Simulation summary

compound	space group	functional	absorption of a small sphere in water (400 to 700 nm) [μm²/μm³]	absorption of a small sphere in water (700 to 1350 nm) [μm²/μm³]
La2N	R-3m, no. 166	r2SCAN+rVV10	30	7.3
Rh5In6	Immm, no. 71	r2SCAN	22	6.2
ScHfNi2Sn2	P3m1, no. 156	r2SCAN	12	4.3
Gd7Pd3	P63mc, no. 186	r2SCAN	22	5.6
Ag2Zn	C2/c, no. 15	r2SCAN	18	1.3
La2Ni2Sb	P4/mbm	r2SCAN	16	4.6
UGeSe	I4/mmm, no. 139	r2SCAN	15	5.9
Ca2Ag9Sn	R-3m, no. 166	r2SCAN	26	3.5
PdUSe3	Pnma, no. 62	r2SCAN	14	3.9
MgNi2Ge2	I4/mmm	r2SCAN	21	4.9
chromium disilicide (CrSi2)	I4/mmm, no. 139	r2SCAN	3.6	1.5
Ni2Al5	P63/mmc, no. 194	r2SCAN	11	4.4